DFT results

According to r2SCAN+rVV10, PtSeTe (space group P-3m1, no. 164) has a volume of the unit cell (Z = 2) of 135.7 Å³.

At the SevenNet-l3i5 (machine-learned potential) level, Al$_{5}$GaN$_{6}$ (space group P31m, no. 157) shows a cell volume V of 129.6 Å³ and a number of atoms in the cell of 12.

According to DFT-PBEsol, CoAgCu4 (space group Pm) has a unit cell volume (Z = 1) of 72.81 Å³.

At the LAK level, Fe$_{2}$As (space group P4/nmm, no. 129) shows a volume of the unit cell of 89.46 Å³ and a number of formula units Z of 2.

According to PET-OMat-S (machine-learned potential), Ga2SSeTe (space group Cc, #9) has a conventional cell volume of 547.2 Å³ and a number of atoms in the cell of 20.

According to DFT-r2SCAN, LaNi$_{3}$Al$_{2}$ (space group P6/mmm, no. 191) has a unit cell volume of 93.72 Å³, a number of atoms in the cell of 6 and a volume per atom of 15.62 Å³.

At the PET-OMat-S (machine-learned potential) level, Co$_{3}$GeSi (space group Cmcm, no. 63) shows a cell volume V of 240.8 Å³ and a number of formula units Z of 4.

At the DFT-r2SCAN level, PdAuH (space group R3m, no. 160) shows a conventional cell volume (hexagonal axes, 9 atoms) of 109.0 Å³.

According to DFT-r2SCAN, Ta$_{22}$TlGa$_{5}$SnC$_{16}$ (space group P3m1, no. 156) has a volume of the conventional unit cell of 595.8 Å³ and a number of formula units Z of 1.

At the DFT-r2SCAN level, La$_{3}$Sc$_{2}$Ga$_{3}$O$_{12}$ (space group Ia-3d, no. 230) shows a volume of the unit cell of 2128 Å³ and a number of atoms in the cell of 160.

At the r2SCAN+rVV10 level, Tl$_{2}$GeS$_{3}$ (space group C2/m, no. 12) shows a cell volume V of 604.8 Å³ and a number of atoms in the cell of 24.

According to r2SCAN+rVV10, La$_{3}$InTe$_{6}$ (space group P2$_{1}$2$_{1}$2, no. 18) has a unit-cell volume (40 atoms) of 1334 Å³ and a volume per atom of 33.34 Å³.